* AgAuO2 (space group P21/c): r2SCAN meta-GGA unit-cell volume 115.6 Å³, number of formula units Z 2
* SiGe2 (space group Pnnm): r2SCAN meta-GGA cell volume (Z = 2) 108.7 Å³
* Sr8N4Se (space group F-43m): r²SCAN+D3(BJ)-ATM volume of the conventional unit cell (Z = 4) 1458 Å³
* HfMoSn2S8 (space group C2/m): PET-OMAD-S (machine-learned potential) cell volume V 535.2 Å³, number of atoms in the cell 24
* TiW2 (space group I4/mmm): EAM (force field) unit cell volume 98.13 Å³, number of formula units Z 2, volume per atom 16.35 Å³
* TiTcCoSn (space group F-43m): MACE-MPA-0 (machine-learned potential) volume of the unit cell 239.1 Å³, number of formula units Z 4
* Cs12Au6Sn (space group Im-3): r2SCAN meta-GGA unit cell volume 2007 Å³, number of atoms in the cell 38
* rock salt strontia: SevenNet-0+D3(BJ) (machine-learned potential) unit cell volume 137.6 Å³, number of atoms in the cell 8, volume per atom 17.20 Å³
* Al7NP6 (space group R3m): DFT (PBEsol) conventional cell volume (hexagonal axes) 796.3 Å³, number of atoms in the cell 42
* ThB12 (thorium dodecaboride) (space group Fm-3m): DFT (PBEsol) volume of the unit cell (Z = 4) 432.1 Å³, volume per atom 8.309 Å³
* Al15Sn8WO32 (space group P1): r2SCAN meta-GGA unit cell volume 800.2 Å³, number of formula units Z 1, volume per atom 14.29 Å³
* Ga3InP4 (space group R3m): DFT-LDA unit cell volume (hexagonal axes) 503.3 Å³, number of formula units Z 3, volume per atom 20.97 Å³
* zinc blende SiGe (space group F-43m): MACE-MPA-0 (machine-learned potential) cell volume 173.6 Å³, number of formula units Z 4, volume per atom 21.70 Å³
* AlGaIn6N6As2 (space group Cm): SevenNet-0 (machine-learned potential) cell volume V 557.9 Å³, number of formula units Z 2
* TiCuZnAl (space group Pmmm): DFT (PBEsol) unit-cell volume 56.09 Å³, number of atoms in the cell 4, volume per atom 14.02 Å³
* Cs2Se (caesium selenide) (space group P6_3/mmc): MACE-MPA-0 (machine-learned potential) cell volume 262.6 Å³, number of atoms in the cell 6
* Ge5Si (space group P3m1): GFN1-xTB (tight binding) unit cell volume (Z = 1) 143.7 Å³
* FeC6Sn2N6 (space group P-3): r²SCAN+rVV10 volume of the conventional unit cell 228.8 Å³, number of atoms in the cell 15, volume per atom 15.26 Å³
* La3LuAu4O4 (space group I4mm): HSE06 hybrid DFT unit-cell volume (Z = 2) 477.1 Å³
* GaAlNAs (space group R3m): PET-OMAD-S (machine-learned potential) volume of the conventional unit cell (hexagonal axes, 12 atoms) 197.6 Å³
* InGa2Al3N6 (space group P1): MACE-MPA-0 (machine-learned potential) volume of the conventional unit cell (Z = 1) 141.5 Å³
* LiSrGaP2 (space group C2/m): r2SCAN meta-GGA unit cell volume 419.8 Å³, number of formula units Z 4
* Al8P4SbAs3 (space group R3m): DFT (PBEsol) unit cell volume (hexagonal axes) 1074 Å³, number of formula units Z 3
* Pb3SnSe4 (space group Cmmm): TM volume of the unit cell (16 atoms) 452.4 Å³, volume per atom 28.27 Å³
* L12 FeNi3: DFT (PBEsol) unit cell volume 42.38 Å³, number of atoms in the cell 4, volume per atom 10.60 Å³
* MnAl5Cd (space group Ama2): PET-OMat-S (machine-learned potential) cell volume (Z = 4) 460.3 Å³, volume per atom 16.44 Å³
* Tl3AsS3 (space group R3m): DFT (PBEsol) volume of the conventional unit cell (hexagonal axes) 538.9 Å³, number of atoms in the cell 21, volume per atom 25.66 Å³
* Sr4GeS5 (space group P2_1/m): r²SCAN+rVV10 cell volume 552.6 Å³, number of formula units Z 2
* rock salt yttrium bismuthide: r²SCAN+rVV10 conventional cell volume (Z = 4) 249.2 Å³, volume per atom 31.15 Å³
* rock salt terbium mononitride: optB88-vdW unit-cell volume (8 atoms) 120.1 Å³
* NiTa3S6 (space group P63/mcm): r2SCAN meta-GGA volume of the unit cell (Z = 2) 346.4 Å³
* zinc blende indium(III) antimonide: r2SCAN meta-GGA cell volume (Z = 4) 281.8 Å³